{"compound": "LaHfO2(AsO4)", "space_group": "P-1", "method": "PET-MAD, harmonic, at constant volume, on a structure that the potential relaxed and DFT didn't", "harmonic heat capacity at 298 K by a learned potential [J/(mol K)]": 169.2}
{"compound": "Sc4CoSe", "space_group": "Pnma", "method": "DFT-r2SCAN", "E_hull [meV atom⁻¹]": 56, "E_coh per atom [eV atom⁻¹]": 4.56, "density of states at the Fermi level [per eV per atom]": 0.67, "γ_bare [mJ/(mol K²)]": 9.54, "crystal density [g/cm3]": 4.54}
{"compound": "Mg2In5", "space_group": "P4/mbm", "method": "DFT-r2SCAN", "E_hull [meV atom⁻¹]": 0.0, "E_coh per atom [eV atom⁻¹]": 2.30, "density of states at the Fermi level [per eV per atom]": 0.41, "γ_bare [mJ/(mol K²)]": 6.72, "crystal density [g/cm3]": 6.05}
{"compound": "SrAg4Ga2", "space_group": "Cmmm", "method": "DFT-r2SCAN", "E_hull [meV atom⁻¹]": 20, "E_coh per atom [eV atom⁻¹]": 2.95, "density of states at the Fermi level [per eV per atom]": 0.37, "γ_bare [mJ/(mol K²)]": 6.16, "crystal density [g/cm3]": 7.60}